DFT results

DD-RSH-CAM run on Al2 La4 O9 (P2_1/c, no. 14), magnesium incorporated on the aluminum sublattice (Mg_Al), site 4e at 0.15 0.19 0.62 (remark: further charges may be stable) finished: transition level above valence band (+1/0) = 1.48 eV, transition level below conduction band (+1/0) = 5.73 eV, transition level above valence band (0/-1) = 1.99 eV, transition level below conduction band (0/-1) = 5.21 eV
HSE06 run on Br1 Mo1 Nd1 O4 (P-1, no. 2), zirconium incorporated on the neodymium sublattice (Zr_Nd), site 2i at 0.1 0.36 0.23 (remark: further charges may be stable; 4f levels left out) finished: transition level above valence band (+1/0) = 2.40 eV, transition level below conduction band (+1/0) = 0.67 eV
HSE06 run on LaRhO3 (Pnma), Cl on O's site, site 8d at 0.2 0.55 0.7 (remark: further charges may be stable) finished: transition level above valence band (+1/0) = 1.69 eV, transition level below conduction band (+1/0) = 0.44 eV
HSE06 run on AgNiSbS3 (P212121), Sr on Ag's site finished: transition level above valence band (+1/0) = 1.33 eV, transition level below conduction band (+1/0) = 0.39 eV
DD-RSH-CAM run on ordered In0.875Al0.125P (F-43m, no. 216), phosphorus-site vacancy (V_P), site 16e at 0.88 0.88 0.88 finished: transition level above valence band (+3/+1) = 0.10 eV, transition level below conduction band (+3/+1) = 1.65 eV, transition level above valence band (+1/0) = 1.20 eV, transition level below conduction band (+1/0) = 0.55 eV, transition level above valence band (0/-1) = 1.24 eV, transition level below conduction band (0/-1) = 0.50 eV
DD-RSH-CAM run on aluminium selenide (Cc, no. 9), selenium-on-aluminum antisite defect (Se_Al), site 4a at 0.03 0.25 0.5 finished: transition level above valence band (-1/-2) = 2.33 eV, transition level below conduction band (-1/-2) = 1.14 eV, transition level above valence band (-2/-3) = 2.61 eV, transition level below conduction band (-2/-3) = 0.86 eV
HSE06 run on Ba5 O2 P2 (Ima2, no. 46), phosphorus-site vacancy (V_P) (remark: further charges may be stable) finished: transition level above valence band (+3/+2) = 0.09 eV, transition level below conduction band (+3/+2) = 1.78 eV, transition level above valence band (+2/+1) = 0.94 eV, transition level below conduction band (+2/+1) = 0.93 eV, transition level above valence band (+1/0) = 1.61 eV, transition level below conduction band (+1/0) = 0.26 eV
r²SCAN with HSE06 band edges run on rhombohedral silver bismuth selenide (R-3m, no. 166), bismuth-on-selenium antisite defect (Bi_Se) finished: transition level above valence band (0/-1) = 0.00 eV, transition level below conduction band (0/-1) = 0.72 eV
HSE06 run on Cd1 Mg2 Te3 (Cc, no. 9), cadmium-on-tellurium antisite defect (Cd_Te), site 4a at 0.37 0.09 0.12 finished: transition level above valence band (+2/+1) = 1.39 eV, transition level below conduction band (+2/+1) = 1.32 eV, transition level above valence band (+1/0) = 1.42 eV, transition level below conduction band (+1/0) = 1.29 eV, transition level above valence band (0/-1) = 2.33 eV, transition level below conduction band (0/-1) = 0.38 eV
PBE0 run on m-hafnium dioxide, scandium–aluminum complex (Sc_Hf–Al_Hf) (remark: the host may rearrange around Al_Hf–Sc_Hf(0)) finished: transition level above valence band (0/-2) = 1.95 eV
HSE06 run on Cu2 O14 Sr9 Zn4 (C2/m, no. 12), zinc-site vacancy (V_Zn), site 4i at 0.39 0 0.8 (remark: further charges may be stable) finished: transition level above valence band (+2/0) = 0.64 eV, transition level below conduction band (+2/0) = 2.99 eV, transition level above valence band (0/-1) = 0.66 eV, transition level below conduction band (0/-1) = 2.98 eV, transition level above valence band (-1/-2) = 0.76 eV, transition level below conduction band (-1/-2) = 2.87 eV
HSE06 run on β-beryllia, copper interstitial (Cu_i) (remark: further charges may be stable) finished: transition level above valence band (+2/+1) = 2.65 eV, transition level below conduction band (+2/+1) = 6.48 eV, transition level above valence band (+1/-1) = 6.92 eV, transition level below conduction band (+1/-1) = 2.22 eV
HSE06 run on disilicon dinitride oxide (Cmc2_1, no. 36), phosphorus incorporated on the nitrogen sublattice (P_N) (remark: further charges may be stable) finished: transition level above valence band (+1/0) = 0.78 eV, transition level below conduction band (+1/0) = 5.81 eV, transition level above valence band (0/-2) = 5.74 eV, transition level below conduction band (0/-2) = 0.85 eV
PBE0 run on m-zirconium oxide, yttrium–titanium complex (Y_Zr–Ti_Zr) (remark: the host may rearrange around Ti_Zr–Y_Zr(+1)) finished: transition level above valence band (+1/0) = 0.70 eV
HSE06 run on Cd4 O1 S3 (Pmn2_1, no. 31), vanadium incorporated on the cadmium sublattice, site 2a at 0 0.82 0.45 (remark: further charges may be stable) finished: transition level above valence band (+2/+1) = 0.47 eV, transition level below conduction band (+2/+1) = 1.30 eV
r²SCAN with HSE06 band edges run on Ag2 O11 Ta4 (R-3c, no. 167), strontium incorporated on the silver sublattice (Sr_Ag) (remark: further charges may be stable) finished: transition level above valence band (+1/0) = 4.13 eV, transition level below conduction band (+1/0) = 0.00 eV
HSE06 run on amorphous ZnSnO3, C on O's site, mean over sites (remark: this method failed its lab check; a learned potential made the glass; often metastable) finished: transition level above valence band (0/-2) = 2.88 eV, transition level below conduction band (0/-2) = -0.38 eV
r2SCAN run on alpha-quartz SiO2 (P3221), C on Si's site next to interstitial K (remark: the host may rearrange around C_Si–K_i(-1)) finished: transition level above valence band (0/-1) = 4.91 eV
HSE06 run on P6 Rb4 Se18 Th2 (P-1, no. 2), hydrogen interstitial (H_i) finished: transition level above valence band (+1/-1) = 1.39 eV, transition level below conduction band (+1/-1) = 0.94 eV
r²SCAN+rVV10 with HSE06 band edges run on Ba3 Br1 In1 Se4 (I4/mcm, no. 140), barium-on-indium antisite defect (Ba_In) finished: transition level above valence band (+3/+1) = 0.47 eV, transition level below conduction band (+3/+1) = 2.68 eV, transition level above valence band (0/-1) = 1.05 eV, transition level below conduction band (0/-1) = 2.10 eV
HSE06 run on ZnRhF5 (C2/c), interstitial H finished: transition level above valence band (+1/0) = 2.38 eV, transition level below conduction band (+1/0) = 0.85 eV, transition level above valence band (0/-1) = 3.00 eV, transition level below conduction band (0/-1) = 0.23 eV
HSE06 run on 4H-SiC (P63mc), Cl on C's site next to P on C's site (remark: Cl_C–P_C(+4) may not be converged) finished: transition level above valence band (+4/+3) = 1.32 eV, transition level below conduction band (+4/+3) = 1.82 eV
r²SCAN+rVV10 with HSE06 band edges run on Cu2 Hg1 Se2 Sn1 Te2 (C2, no. 5), hydrogen interstitial (H_i) finished: transition level above valence band (+1/0) = 0.37 eV, transition level below conduction band (+1/0) = 0.00 eV
r²SCAN with HSE06 band edges run on GaAl2As3 (Cc), Mg on Al's site, site 4a at 0.5 0.08 0.5 finished: transition level above valence band (0/-1) = 0.05 eV, transition level below conduction band (0/-1) = 2.03 eV